Q: What does r2SCAN meta-GGA give for MgN4Zr3 [P6_3/mmc]?
A: The phonon-limited resistivity at room temperature along the most conductive direction (r2SCAN) is 69.31 uOhm cm, the resistivity anisotropy ρ_max/ρ_min (r2SCAN) is 1.10, the Ziman resistivity ρ_e-ph at T = 77 K (r²SCAN) is 4.12 uOhm cm, the phonon-limited (1/ρ)(dρ/dT) at room temperature from r2SCAN is 0.489 % per K, the r2SCAN Drude scattering time τ at room temperature is 25.6 fs and the unscreened plasma frequency ω_p from the r²SCAN functional is 1.63 eV.

Task: estimate the r2SCAN meta-GGA result for Sc2Ni3P4 [P-4m2].
Answer: phonon-limited resistivity at room temperature along the most conductive direction (r2SCAN) 28.23 uOhm cm